DFT results

non-crystalline (Nb₂O₅)₀.₅₅(Ga₂O₃)₀.₄₅ / r2SCAN+rVV10 (remark: a learned potential made the glass) / high-frequency dielectric constant: 3.82 / static permittivity ε_s: 14.0
podlesnoite (BaCa₂(CO₃)₂F₂), O vacancy defect, site 16h at 0.2 0.16 0.13 / HSE / double donor level (2+/1+) above E_v: 1.96 eV / double donor level (2+/1+) below E_c: 4.82 eV / donor level (1+/0) above E_v: 2.68 eV / donor level (1+/0) below E_c: 4.09 eV
Hg3S2Te (space group Cc), P1 order / AM05 (remark: doubtful: it includes the strain energy of another functional's geometry) / E − E(Imm2 ordering): -0.904 meV atom⁻¹
Cu₁₆Al₁₆Si₄O₄₁ (space group P1) / r2SCAN+U+rVV10 / crystal density: 4.60 g cm⁻³ / energy relative to competing phases: 49 meV atom⁻¹ / DOS at E_F: 0.09 per eV per atom